First-principles data

crystal, symmetry, method, negative of the reaction energy with ice [eV per molecule]
Ba4SiP4, P-43n, hybrid DFT (HSE06), 1.46